We ran DFT (LDA) on Zn6S3Se2Te (Cm, no. 8) and found that its calculated widest gap near the Fermi level is 0.962 eV and its calculated gap between filled and empty levels is 0.962 eV.
When NiCaSrSi (R3m, no. 160) is calculated with r2SCAN+rVV10, the width of hyperbolic range is 0.20 eV and the mean interband ε2 from 800 to 2500 nm is 25.
When hole carriers in MgCu2SiS4 (I-42m, no. 121) is calculated with HSE06 + SOC, the highest power factor over relaxation time (with a coefficient of at least 100 microvolt per K, 300 K) is 16 ×10¹⁰ W/(m K² s).
We ran DFT (r2SCAN) on GaZnPS (R3m, no. 160) and found that its calculated band gap is 2.28 eV.
When Pd2CaAs2 (103) (I4/mmm, no. 139) is calculated with DFT (r2SCAN), the surface energy is 0.62 J/m2.
We ran r2SCAN+rVV10 on C6H14O2S2 (P-1, no. 2) and found that its elastic constant (C24) is 10.6 GPa, its elastic constant (C25) is 0.4 GPa, its elastic constant (C26) is 3.2 GPa, its elastic constant (C34) is 5.6 GPa, its elastic constant (C35) is -0.4 GPa and its elastic constant (C36) is -0.8 GPa.
When InGa3O6 (Cm) is calculated with DFT (r2SCAN), the bulk modulus is 100 GPa.
When GaZnY (P63/mmc, no. 194) is calculated with DFT (r2SCAN), the states at the Fermi level is 0.39 per eV per atom.
When Co3PrP2 (Pmmn, no. 59) is calculated with DFT (r2SCAN), the states at the Fermi level is 0.49 per eV per atom.
When a 2D form of AlAsSiS (P3m1, no. 156) (layer number N = 1) is calculated with rVV10, the hole mass (harmonic mean over directions) is 0.173 m_e.
We ran PET-MAD-S 1.6 (machine-learned potential) on CdZn3S4 (P-4m2) (on the lattice of CdZn3Se4) and found that its lowest optical phonon at the zone centre (negative if imaginary) is 57.79 cm⁻¹.
We ran r2SCAN+U shifted to the HSE06 gap on Al2V2O7 (C2/c) and found that its refractive index at long wavelengths is 2.10, its electronic permittivity is 4.41, its refractive index at 589 nm is 2.32, its birefringence at long wavelengths is 0.506, its birefringence at 589 nm is 0.908 and its onset of direct absorption at 1 per μm is 2.58 eV.
When rocksalt ZnO (ε_[001] = +1%, uniaxial) is calculated with DFT (LDA), the lowest optical phonon at the zone centre (negative if imaginary) is 207.6 cm⁻¹.
When Sc3YS6 (P21/m, no. 11) (at T = 300 K) is calculated with DFT (r2SCAN), the cubic forces at classical thermal displacements percent of harmonic is 17, the four phonon percent of heat carrying phonons scattering is 6 and the tunnelling percent of conductivity is 12.
We ran MACE-MPA-0 (machine-learned potential) on VP2 (C2/m, no. 12) and found that its formation energy is -0.62 eV/atom.
When NaCaLuH6 (P-6) is calculated with hybrid DFT (HSE06), the calculated widest gap near the Fermi level is 4.218 eV and the calculated gap between filled and empty levels is 4.218 eV.
We ran r2SCAN+rVV10 and r2SCAN on Sr3AsN (Pnma) and found that its electron Frohlich coupling is 1.44, its electron polaron binding is 51 meV, its electron polaron mass is 0.64 m_e, its hole Frohlich coupling is 1.77, its hole polaron binding is 63 meV and its hole polaron mass is 1.1 m_e.
We ran r2SCAN+rVV10 on InAgBr4 (P-42c, no. 112) and found that its bulk over shear modulus is 3.97, its longitudinal sound speed is 1.92 km/s, its transverse sound speed is 0.83 km/s, its mean sound speed is 0.94 km/s, its Debye temperature is 87 K and its minimum lattice thermal conductivity is 0.19 W/(m K).
When C13H16N2O9 (P21, no. 4) is calculated with r2SCAN+rVV10 shifted to the HSE06 gap, the onset of direct absorption at 1 per μm is 4.77 eV, the calculated onset above band gap is 0.00 eV, the onset of direct absorption at 10 per μm is 4.77 eV, the direct absorption at 589 nm is 0.00 per μm and the efficiency of an ideal solar cell 0.5 μm thick by direct absorption is 0.0 %.
We ran r2SCAN shifted to the HSE06 gap on Dy2ZnS2O14Te2 (P-1, no. 2) and found that its refractive index at long wavelengths is 1.81, its electronic permittivity is 3.28, its refractive index at 589 nm is 1.84, its birefringence at long wavelengths is 0.082, its birefringence at 589 nm is 0.090 and its Abbe number is 46.
When Co2Si (Pnma, no. 62) is calculated with DFT (r2SCAN), the magnetic moment is 0.51 μB/atom.
When V3Mg2Ca3O12 (I41/acd, no. 142) is calculated with r2SCAN+U shifted to the HSE06 gap, the calculated onset above band gap is 0.08 eV, the onset of direct absorption at 10 per μm is 5.32 eV, the direct absorption at 589 nm is 0.13 per μm and the efficiency of an ideal solar cell 0.5 μm thick by direct absorption is 10.7 %.
We ran r2SCAN+U on Mn6Mg4KO15 (Im-3m, no. 229) and found that its reflectance (450 nm) is 16 %, its reflectance (550 nm) is 10 %, its reflectance (633 nm) is 7 % and its reflectance (650 nm) is 6 %.
When Al2Au4Cu3 (C2/m, no. 12) is calculated with DFT (r2SCAN), the plasma frequency is 8.19 eV, the rms Fermi velocity is 11.8 ×10⁵ m/s, the resistivity times mean free path is 8.76 ×10⁻¹⁶ Ω m², the lowest plasma frequency is 7.83 eV, the highest plasma frequency is 8.65 eV and the resistivity times mean free path along best axis is 7.98 ×10⁻¹⁶ Ω m².